Computed values

Within r2SCAN+rVV10, NIO3 [Pnma] is found to have a unit cell volume of 344.2 Å³ and a number of formula units Z of 4.

Nb2V2Si4As3P [I4mm] was studied in MS1, where its cell volume equals 356.6 Å³ and its number of atoms in the cell equals 24.

Within DFT (LDA), GaHfPd [P6̄m2, No. 187] is found to have a unit cell volume of 48.11 Å³, a number of atoms in the cell of 3 and a volume per atom of 16.04 Å³.

CdMgSSe [Cm, No. 8] was studied in PET-OMat-S (machine-learned potential), where its cell volume equals 635.1 Å³ and its number of formula units Z equals 6.

Li₈Pb₃ [R3̄m, No. 166] was studied in DFT-r2SCAN, where its unit cell volume (hexagonal axes) equals 623.4 Å³ and its number of formula units Z equals 3.

Al₂LuO₆Y [P3̄m1, No. 164] was studied in DFT-r2SCAN, where its conventional cell volume (Z = 1) equals 115.4 Å³.

In₂Ni [Fm3̄m, No. 225] was studied in DFT-r2SCAN, where its unit cell volume equals 234.9 Å³, its number of formula units Z equals 4 and its volume per atom equals 19.57 Å³.

Within vdW-DF3-opt1, Sr2TeS [P4/mmm] is found to have a conventional cell volume (4 atoms) of 126.3 Å³ and a volume per atom of 31.57 Å³.

AgBaF₆ [R3̄m, No. 166] was studied in DFT-HSE06, where its volume of the unit cell (hexagonal axes) equals 361.4 Å³ and its number of formula units Z equals 3.

AlAs₄GaIn₂ [P4̄m2, No. 115] was studied in DFT-r2SCAN, where its conventional cell volume equals 204.0 Å³, its number of formula units Z equals 1 and its volume per atom equals 25.50 Å³.

Ca₂IrLaSr [P4/mmm, No. 123] was studied in PET-OMat-S (machine-learned potential), where its unit cell volume (Z = 1) equals 186.0 Å³ and its volume per atom equals 37.20 Å³.

Within SevenNet-0 (machine-learned potential), Cr2Ru3Al [P4/mmm] is found to have a cell volume of 79.65 Å³ and a number of atoms in the cell of 6.